Calculated properties

- NbHfAl (space group Imma): HSEsol conventional cell volume 221.8 Å³, number of atoms in the cell 12, volume per atom 18.48 Å³
- Sc₃CoAs₂ (space group Pnma): DFT-r2SCAN unit cell volume (24 atoms) 433.2 Å³
- Rb₂PdCd₆ (space group C2/m): DFT-r2SCAN unit cell volume 638.8 Å³, number of formula units Z 2, volume per atom 35.49 Å³
- Ag₂CuCo₃O₆ (space group P3̄m1): r2SCAN+U unit-cell volume (Z = 1) 126.7 Å³
- RbCe₂(PO₄)₃ (space group R3̄c): DFT-r2SCAN unit cell volume (hexagonal axes, Z = 6) 1838 Å³
- Sr4BeSb2Te2 (space group Pccm): r2SCAN+rVV10 unit-cell volume (18 atoms) 593.8 Å³
- kyawthuite (bismuth antimonate) (space group C2/c): DFT-HSE06 unit cell volume (Z = 4) 317.8 Å³
- ordered Mg₀.₈Zn₀.₂Se (space group I4̄): r2SCAN+rVV10 conventional cell volume 506.0 Å³, number of atoms in the cell 20, volume per atom 25.30 Å³
- ordered Mg₀.₅Zn₀.₅O (space group R3̄m): DFT-HSE06 cell volume (hexagonal axes, 12 atoms) 114.6 Å³
- In₃Cr₂Cl₇ (space group C2/m): r2SCAN+U+rVV10 cell volume 1201 Å³, number of atoms in the cell 48
- SiGe (space group Pmna): DFT-r2SCAN cell volume 170.9 Å³, number of formula units Z 4
- Ru₃Pd (space group R3̄m): DFT-r2SCAN cell volume V (hexagonal axes, Z = 24) 1329 Å³
- InGaAl2NP3 (space group Cm): DFT-r2SCAN volume of the conventional unit cell 615.0 Å³, number of formula units Z 4
- face-centered cubic argon: HSE06+D3 cell volume (4 atoms) 172.4 Å³
- Ti₂NbPt (space group Ama2): DFT-r2SCAN volume of the conventional unit cell (Z = 4) 260.7 Å³, volume per atom 16.29 Å³
- SrPbTi₂O₆ (space group I4̄2m): DFT-PBE cell volume (20 atoms) 246.7 Å³, volume per atom 12.33 Å³
- MgLaCuAsP (space group Cm): DFT-PBEsol volume of the unit cell 627.4 Å³, number of atoms in the cell 30
- Nb6WMo5 (space group Immm): PET-MAD-S 1.6 (machine-learned potential) conventional cell volume 405.4 Å³, number of formula units Z 2
- SrIrGe₂ (space group R3̄m): PET-OMAD-S (machine-learned potential) cell volume V (hexagonal axes, 12 atoms) 248.1 Å³, volume per atom 20.68 Å³
- Be (space group P63/mmc): DFT (LDA) conventional cell volume (2 atoms) 15.10 Å³, volume per atom 7.550 Å³
- Fe₂PbO₄ (space group Fd3̄m): DFT-PBEsol (remark: not the ground state) unit cell volume 704.8 Å³, number of formula units Z 8
- KCaBrI₂ (space group P2₁/m): DFT-PBEsol unit cell volume 400.3 Å³, number of formula units Z 2, volume per atom 40.03 Å³
- Au2Ag3 (space group R-3m): DFT-PBEsol cell volume V (hexagonal axes) 251.3 Å³, number of formula units Z 3
- CoRhSi (space group Pnma): DFT-r2SCAN cell volume V (Z = 4) 144.4 Å³
- Cr₂Pt₂AgAu₃ (space group Fmmm): DFT-r2SCAN unit cell volume (32 atoms) 517.1 Å³
- Mn3Al2Si (space group Cmmm): DFT-HSE06 (remark: doubtful) unit cell volume 175.9 Å³, number of atoms in the cell 12
- CaLaS₂ (space group P4/mmm): DFT-r2SCAN unit cell volume 97.98 Å³, number of formula units Z 1, volume per atom 24.49 Å³
- SnSiO₄ (space group I4₁md): rigid-ion Morse (force field) conventional cell volume 245.0 Å³, number of formula units Z 4, volume per atom 10.21 Å³
- monoclinic Bi₂Te₂O₅(TeO₃)₂: r2SCANh conventional cell volume (Z = 4) 1057 Å³
- NiGaF₆ (space group R3̄): PET-OMat-S (machine-learned potential) cell volume (hexagonal axes, 24 atoms) 288.3 Å³, volume per atom 12.01 Å³
- KNaYScS4 (space group P2/m): DFT-PBEsol cell volume V (Z = 1) 181.1 Å³, volume per atom 22.64 Å³
- SnGe₂SeTe₂ (space group P3m1): DFT-PBE volume of the conventional unit cell 169.1 Å³, number of atoms in the cell 6